{"formula": "BaAg2TiSe4", "sg": "I222", "xc": "DFT (PBEsol)", "cell volume [Å³]": 415.4, "number of atoms in the cell": 16}
{"formula": "Nb3VS8", "sg": "P-6m2", "xc": "r²SCAN+D3(BJ)", "unit-cell volume (Z = 1) [Å³]": 227.2, "volume per atom [Å³]": 18.93}
{"formula": "PdAl", "sg": "P213", "xc": "DFT (r2SCAN)", "cell volume V (Z = 4) [Å³]": 115.1}
{"formula": "chalcopyrite CuInS2", "sg": "I-42d", "xc": "PW91", "unit cell volume [Å³]": 349.0, "number of atoms in the cell": 16, "volume per atom [Å³]": 21.81}
{"formula": "VSnS2Se2", "sg": "Pm", "xc": "PBE+D3(BJ)", "cell volume (Z = 1) [Å³]": 127.9}
{"formula": "Mo6CoAg", "sg": "Pm-3", "xc": "DFT (PBEsol)", "volume of the unit cell (8 atoms) [Å³]": 118.5, "volume per atom [Å³]": 14.81}
{"formula": "LaNi2B2C", "sg": "I4/mmm", "xc": "DFT (r2SCAN)", "cell volume [Å³]": 139.6, "number of formula units Z": 2}
{"formula": "LiFe2Pt", "sg": "F-43m", "xc": "DFT (r2SCAN)", "volume of the conventional unit cell [Å³]": 202.7, "number of formula units Z": 4}
{"formula": "AlB2C", "sg": "R-3m", "xc": "DFT (r2SCAN)", "unit-cell volume (hexagonal axes) [Å³]": 316.8, "number of atoms in the cell": 36}
{"formula": "Pb2MgS3", "sg": "Amm2", "xc": "DFT (r2SCAN)", "cell volume (24 atoms) [Å³]": 598.1, "volume per atom [Å³]": 24.92}
{"formula": "BeCd3S2Se2", "sg": "R3m", "xc": "DFT (r2SCAN)", "unit cell volume (hexagonal axes) [Å³]": 580.1, "number of formula units Z": 3, "volume per atom [Å³]": 24.17}
{"formula": "alpha-cristobalite SiO2", "sg": "P41212", "xc": "RPBE", "conventional cell volume [Å³]": 170.0, "number of atoms in the cell": 12}
{"formula": "CaZn2O3", "sg": "P63mc", "xc": "DFT (r2SCAN)", "unit cell volume (12 atoms) [Å³]": 162.7}
{"formula": "costibite (CoSbS)", "xc": "PET-OMat-S (machine-learned potential)", "unit cell volume [Å³]": 103.2, "number of formula units Z": 2}
{"formula": "Hf3Si3N8", "sg": "R-3m", "xc": "DFT (r2SCAN)", "unit cell volume (hexagonal axes) [Å³]": 450.2, "number of atoms in the cell": 42}
{"formula": "CsCdClI2", "sg": "Pmmm", "xc": "PET-MAD-S 1.6 (machine-learned potential)", "cell volume V (5 atoms) [Å³]": 186.7}
{"formula": "C10H6Cl2N2S2", "sg": "P-1", "xc": "PET-MAD-S 1.6+D3(BJ) (machine-learned potential)", "cell volume V [Å³]": 550.8, "number of formula units Z": 2}
{"formula": "SC16 AlAs", "xc": "DFT (r2SCAN)", "unit cell volume (16 atoms) [Å³]": 338.7}
{"formula": "CdHf3N4", "sg": "Pm-3m", "xc": "AM05", "unit cell volume (8 atoms) [Å³]": 93.88}
{"formula": "NbW2", "sg": "Cmmm", "xc": "PET-OMAD-S (machine-learned potential)", "cell volume (12 atoms) [Å³]": 194.9}
{"formula": "BaZn2GeSn", "sg": "I4mm", "xc": "DFT (r2SCAN)", "unit cell volume (Z = 2) [Å³]": 237.8}
{"formula": "TiCo2Si", "sg": "Fm-3m", "xc": "r²SCAN-L", "cell volume V [Å³]": 187.9, "number of formula units Z": 4, "volume per atom [Å³]": 11.74}
{"formula": "IrNi2Ge2Si", "sg": "P4mm", "xc": "DFT (PBEsol)", "unit-cell volume [Å³]": 81.29, "number of formula units Z": 1, "volume per atom [Å³]": 13.55}
{"formula": "Ba2SeS", "sg": "P4/mmm", "xc": "DFT (r2SCAN)", "unit-cell volume [Å³]": 139.9, "number of formula units Z": 1}
{"formula": "Hf2C", "sg": "R-3m", "xc": "DFT (LDA)", "conventional cell volume (hexagonal axes) [Å³]": 140.2, "number of atoms in the cell": 9}
{"formula": "GaInSb2", "sg": "P3m1", "xc": "DFT (LDA)", "conventional cell volume (8 atoms) [Å³]": 244.9}
{"formula": "GeSiC2", "sg": "R3m", "xc": "DFT (LDA)", "volume of the unit cell (hexagonal axes) [Å³]": 136.8, "number of formula units Z": 3}
{"formula": "Na4WO5", "sg": "P-1", "xc": "r²SCAN+rVV10", "volume of the conventional unit cell (20 atoms) [Å³]": 233.8}
{"formula": "pyrite-type RhSe2", "xc": "SCAN", "conventional cell volume (12 atoms) [Å³]": 218.8}
{"formula": "ThCoSi", "sg": "I41md", "xc": "DFT (r2SCAN)", "cell volume (12 atoms) [Å³]": 231.5}
{"formula": "Ru3Co2Rh3", "sg": "Pmm2", "xc": "DFT (PBEsol)", "volume of the unit cell (8 atoms) [Å³]": 101.5}
{"formula": "Rh3AgCu4", "sg": "P2/m", "xc": "DFT (PBEsol)", "volume of the conventional unit cell [Å³]": 103.4, "number of formula units Z": 1}